| Formula | Symmetry | Case | Functional | Remark | Result | lab value |
|---|---|---|---|---|---|---|
| InSeZr | P4/nmm | - | HSE06 | - | near-Fermi-level density of states (DOS, window half-width ≈ 0.2 eV) 0.345 states/eV per atom | - |
| HfN2SiZr4 | P-6m2 | with the lattice vectors of Ti4HfSiN2 | HSE12s | - | near-Fermi-level density of states (DOS, window half-width ≈ 0.2 eV) 0.379 states/eV per atom | - |
| Au2BNiSc | P4/mmm | - | LDA | - | near-Fermi-level density of states (DOS, window half-width ≈ 0.2 eV) 0.571 states/eV per atom | - |
| TiAl3-type Ni3Ta | - | - | LDA | - | near-Fermi-level density of states (DOS, window half-width ≈ 0.2 eV) 0.370 states/eV per atom; average band velocity magnitude at EF 4.429 10⁵ m/s | - |
| Ca2O4Rh | I4/mmm | - | HSE06 | - | near-Fermi-level density of states (DOS, window half-width ≈ 0.2 eV) 0.101 states/eV per atom; degree of spin polarisation around EF -100 %; maximum local spin moment 0.620 Bohr magnetons | - |
| Co5Mn4 | I4/mmm | - | GAM | - | near-Fermi-level density of states (DOS, window half-width ≈ 0.2 eV) 0.656 states/eV per atom; degree of spin polarisation around EF -56.55 %; maximum local spin moment 3.553 Bohr magnetons | - |
| Ni3Sb | P6_3/mmc | - | BEEF-vdW | - | near-Fermi-level density of states (DOS, window half-width ≈ 0.2 eV) 0.835 states/eV per atom | - |
| CoNiPd2 | P4/mmm | - | GGA-PBEsol | - | near-Fermi-level density of states (DOS, window half-width ≈ 0.2 eV) 1.474 states/eV per atom; average band velocity magnitude at EF 2.474 10⁵ m/s; degree of spin polarisation around EF -77.53 %; maximum local spin moment 1.942 Bohr magnetons | - |
| Ge2MoSi4Ti2 | C222 | +1.5% isotropic strain within the (100) plane | AM05 | - | near-Fermi-level density of states (DOS, window half-width ≈ 0.2 eV) 0.320 states/eV per atom | - |
| CoGaU | P-62m | +0.8% isotropic strain within the (0001) plane | GGA-PBEsol | - | near-Fermi-level density of states (DOS, window half-width ≈ 0.2 eV) 1.433 states/eV per atom; degree of spin polarisation around EF 51.83 %; maximum local spin moment 1.070 Bohr magnetons; E_strain 1.191 meV atom⁻¹; avg. in-plane stress (+ = tension) 1.334 GPa | - |
| ScPo | P63/mmc | - | r²SCAN | - | near-Fermi-level density of states (DOS, window half-width ≈ 0.2 eV) 0.786 states/eV per atom | - |
| YAuAgMg | F-43m | - | LDA | - | near-Fermi-level density of states (DOS, window half-width ≈ 0.2 eV) 0.654 states/eV per atom; average band velocity magnitude at EF 5.813 10⁵ m/s | - |
| Ag3VO4 | Imm2 | - | GGA-PBEsol | - | near-Fermi-level density of states (DOS, window half-width ≈ 0.2 eV) 0.291 states/eV per atom | - |
| Ta9Ir | C2/m | -1% uniaxial strain along [010] | GGA-PBEsol | - | near-Fermi-level density of states (DOS, window half-width ≈ 0.2 eV) 0.918 states/eV per atom; E_strain 1.087 meV atom⁻¹; uniaxial stress (tension positive) -1.846 GPa | - |
| CaMg2Ir | Cmcm | -1% biaxial strain in the (001) plane | GGA-PBEsol | - | near-Fermi-level density of states (DOS, window half-width ≈ 0.2 eV) 0.405 states/eV per atom; E_strain 1.365 meV atom⁻¹; avg. in-plane stress (+ = tension) -0.992 GPa | - |
| Ir2MgSc4 | R-3m | - | MS2 | - | near-Fermi-level density of states (DOS, window half-width ≈ 0.2 eV) 0.849 states/eV per atom | - |
| SeTa3 | Pm-3n | - | GGA-PBEsol | - | near-Fermi-level density of states (DOS, window half-width ≈ 0.2 eV) 0.514 states/eV per atom | - |
| hexagonal close-packed Ru | - | - | TPSS | - | near-Fermi-level density of states (DOS, window half-width ≈ 0.2 eV) 0.804 states/eV per atom; average band velocity magnitude at EF 6.511 10⁵ m/s | - |
| HfIr2Zn | Fm-3m | (110) surface, 11.0 Å film | r²SCAN | doubtful | near-Fermi-level density of states (DOS, window half-width ≈ 0.2 eV) 0.468 states/eV per atom | - |
| VPt3 | P63/mmc | spins ferromagnetic | GGA-PBEsol | - | near-Fermi-level density of states (DOS, window half-width ≈ 0.2 eV) 1.140 states/eV per atom; degree of spin polarisation around EF 7.95 %; maximum local spin moment 0.484 Bohr magnetons | VPt3 (phase not stated): ordered moment 1 μB (for V, 1.7 K, atomically ordered) |
| HfMn2P2 | I4/mmm | - | HSEsol | - | near-Fermi-level density of states (DOS, window half-width ≈ 0.2 eV) 0.388 states/eV per atom; Hill shear modulus 130.4 GPa; E_VRH 332.6 GPa; elastic tensor component C11 428.9 GPa; elastic tensor component C12 153.3 GPa; elastic tensor component C13 161.1 GPa | - |
| Mg2PdAl | P63/mmc | (0001) surface, 4.3 Å film | rev-vdW-DF2 | - | near-Fermi-level density of states (DOS, window half-width ≈ 0.2 eV) 0.310 states/eV per atom | - |
| TaIrCo | P63/mmc | (10-10) surface, 7.3 Å film | N12 | - | near-Fermi-level density of states (DOS, window half-width ≈ 0.2 eV) 0.706 states/eV per atom | - |
| CoIr6Ru5 | Immm | (001) surface plane, 11.3 Å thick film | r²SCAN | - | near-Fermi-level density of states (DOS, window half-width ≈ 0.2 eV) 1.020 states/eV per atom; degree of spin polarisation around EF -11.27 %; maximum local spin moment 1.991 Bohr magnetons | - |
| C3Si2 | Imma | - | r2SCAN+D3(BJ)-ATM | - | near-Fermi-level density of states (DOS, window half-width ≈ 0.2 eV) 0.210 states/eV per atom | - |
| YHfNi2Al4 | Amm2 | (010) surface, 10.1 Å film | r²SCAN | - | near-Fermi-level density of states (DOS, window half-width ≈ 0.2 eV) 0.461 states/eV per atom | - |
| AlCCrTi | P-6m2 | - | GGA-PBEsol | - | near-Fermi-level density of states (DOS, window half-width ≈ 0.2 eV) 0.686 states/eV per atom; Hill shear modulus 125.1 GPa; E_VRH 301.4 GPa; elastic tensor component C11 335.1 GPa; elastic tensor component C12 79.63 GPa; elastic tensor component C13 97.98 GPa | - |
| P2Ru2Y | I4/mmm | - | LDA | - | near-Fermi-level density of states (DOS, window half-width ≈ 0.2 eV) 0.368 states/eV per atom | - |
| Co2NbPt | Fm-3m | - | GGA-PBEsol | - | near-Fermi-level density of states (DOS, window half-width ≈ 0.2 eV) 1.376 states/eV per atom; average band velocity magnitude at EF 2.127 10⁵ m/s; degree of spin polarisation around EF -53.93 %; maximum local spin moment 0.455 Bohr magnetons | - |
| Sn2Si2CGe3 | Amm2 | at 4 GPa | r²SCAN | - | near-Fermi-level density of states (DOS, window half-width ≈ 0.2 eV) 0.106 states/eV per atom | - |
| Ge3SSe5 | P31m | with the lattice vectors of Pt3SSe5 | LDA | doubtful: it relaxed to a cell whose proportions differ from the given one's by over 8% | near-Fermi-level density of states (DOS, window half-width ≈ 0.2 eV) 0.386 states/eV per atom | - |
| Al5CdPt | P4/mmm | - | LDA | - | near-Fermi-level density of states (DOS, window half-width ≈ 0.2 eV) 0.400 states/eV per atom | - |